Simulation summary

## tetragonal As<sub>2</sub>O<sub>5</sub>, start: HSE06
G0W0 from HSE06 results
smallest direct quasiparticle gap from G0W0 on top of HSE06: 5.14 eV
minimum direct gap minus fundamental gap (G0W0 on HSE06): 0.00 eV

## Ca<sub>2</sub>O<sub>3</sub>Zn in Cmc2<sub>1</sub>, no. 36
G0W0 from HSE06 results
smallest direct quasiparticle gap from G0W0 on top of HSE06: 5.29 eV
minimum direct gap minus fundamental gap (G0W0 on HSE06): 0.19 eV